DFT results

PET-OMat-S (machine-learned potential) run on Hf2Zr2CN3 in R3m finished: volume of the unit cell (hexagonal axes) = 291.4 Å³, number of formula units Z = 3
DFT-PBEsol run on Fr4Zn2Cd2SbAs3 in Imm2 finished: unit-cell volume = 828.9 Å³, number of formula units Z = 2, volume per atom = 34.54 Å³